Simulation summary

According to r²SCAN+rVV10, TaTe2Br6 [P-1] has a magnetic moment per formula unit of 0.00 μB.

At the r²SCAN level, ErHfZnSi2 [P4/nmm, No. 129] (remark: 4f moments left out) shows a total magnetic moment per formula unit of 0.00 μB.

According to r²SCAN+rVV10, calcite-type magnesium carbonate has a total magnetic moment of 0.00 μB per formula unit.

At the r²SCAN level, HfCr2In [P4/mmm] (remark: not the ground state) shows a magnetic moment of 4.99 μB per formula unit.

At the r²SCAN level, NaFe7Co16Sn7P [F-43m, No. 216] shows a total moment μ_tot of 42.00 μB per formula unit.

At the r²SCAN level, Fe3Co [P4/mmm, No. 123] shows a total magnetic moment per formula unit of 9.89 μB.

According to r²SCAN+rVV10, Rb4ThSe8 [I-4, No. 82] has a net magnetic moment of 0.00 μB per formula unit.

According to mBEEF, MnPbO3 [R-3] has a total spin moment of 0.00 μB per formula unit.

According to r²SCAN+rVV10, TaNb2Te5 [Pnma, No. 62] has a magnetic moment per formula unit of 0.00 μB.

According to GGA-PBE, Na3VS4 [I-43m] has a total magnetic moment per formula unit of 0.00 μB.

At the r²SCAN+U level, Cs4Li2Cu4CoAlF24 [P2/m, No. 10] (remark: the magnetic order is undecided) shows a net moment of 4.00 μB/formula unit.

According to r²SCAN+rVV10, orthorhombic perovskite sodium iron trifluoride has a total moment μ_tot of 0.00 μB per formula unit.